r2SCAN+rVV10 run on ordered GeTe0.875Se0.125 (R3m, rhombohedral) finished: Δa/a (%) per 1% ΔV/V = 0.15, percent expansion of the c axis for 1% volume expansion = 0.69
r2SCAN+rVV10 run on hexagonal GST124 (R-3m, rhombohedral) finished: Δa/a (%) per 1% ΔV/V = 0.19, percent expansion of the c axis for 1% volume expansion = 0.61
r2SCAN run on α-hafnium finished: Δa/a (%) per 1% ΔV/V = 0.34, percent expansion of the c axis for 1% volume expansion = 0.33
r2SCAN run on beta-Ca3Al2N4 finished: Δa/a (%) per 1% ΔV/V = 0.29, Δb/b (%) per 1% ΔV/V = 0.34, percent expansion of the c axis for 1% volume expansion = 0.38
r2SCAN+U run on La2MgNiO6 (R-3) finished: Δa/a (%) per 1% ΔV/V = 0.35, percent expansion of the c axis for 1% volume expansion = 0.29
r2SCAN run on hafnium cobalt arsenide HfCoAs (Pnma, orthorhombic) finished: Δa/a (%) per 1% ΔV/V = 0.36, Δb/b (%) per 1% ΔV/V = 0.31, percent expansion of the c axis for 1% volume expansion = 0.32
r2SCAN run on MgTiIn2 (P4/mmm) finished: Δa/a (%) per 1% ΔV/V = 0.35, percent expansion of the c axis for 1% volume expansion = 0.30
r2SCAN+rVV10 run on gold monochloride (AuCl) (I4_1/amd, tetragonal) finished: Δa/a (%) per 1% ΔV/V = 0.47, percent expansion of the c axis for 1% volume expansion = 0.06
r2SCAN run on B19 TiPd (Pmma, orthorhombic) finished: Δa/a (%) per 1% ΔV/V = 0.30, Δb/b (%) per 1% ΔV/V = 0.36, percent expansion of the c axis for 1% volume expansion = 0.34
r2SCAN+U run on FeAlO(PO4) (P21/c) finished: Δa/a (%) per 1% ΔV/V = 0.24, Δb/b (%) per 1% ΔV/V = 0.37, percent expansion of the c axis for 1% volume expansion = 0.41
r2SCAN run on Ta3B2 (P4/mbm) finished: Δa/a (%) per 1% ΔV/V = 0.32, percent expansion of the c axis for 1% volume expansion = 0.36
r2SCAN run on ytterbium nickel silicide YbNiSi2 (Cmcm, orthorhombic) finished: Δa/a (%) per 1% ΔV/V = 0.44, Δb/b (%) per 1% ΔV/V = 0.29, percent expansion of the c axis for 1% volume expansion = 0.27
r2SCAN+rVV10 run on AgCd2AlTe4 (I-42m) finished: Δa/a (%) per 1% ΔV/V = 0.33, percent expansion of the c axis for 1% volume expansion = 0.34
r2SCAN run on strontium zinc oxide SrZn2O3 (Immm, orthorhombic) finished: Δa/a (%) per 1% ΔV/V = 0.45, Δb/b (%) per 1% ΔV/V = 0.32, percent expansion of the c axis for 1% volume expansion = 0.22
r2SCAN run on wolframite-type scandium tantalate (P2/c, monoclinic) finished: Δa/a (%) per 1% ΔV/V = 0.24, Δb/b (%) per 1% ΔV/V = 0.45, percent expansion of the c axis for 1% volume expansion = 0.32
r2SCAN run on YbClF (P4/nmm, tetragonal) finished: Δa/a (%) per 1% ΔV/V = 0.29, percent expansion of the c axis for 1% volume expansion = 0.43